Calculated properties

crystal, space group, theory, result
Ba2GdO3I, P4/nmm, r2SCAN+rVV10, magnetic moment per atom 0.0 μB per atom
Ca2Ir2ZnGa3, Cm, DFT-r2SCAN, 11 component of the elastic stiffness tensor in Voigt notation 83.1 GPa; 12 component of the elastic stiffness tensor in Voigt notation 29.3 GPa; 13 component of the elastic stiffness tensor in Voigt notation 25.5 GPa; 22 component of the elastic stiffness tensor in Voigt notation 113 GPa; 23 component of the elastic stiffness tensor in Voigt notation 81.3 GPa; 33 component of the elastic stiffness tensor in Voigt notation 91.5 GPa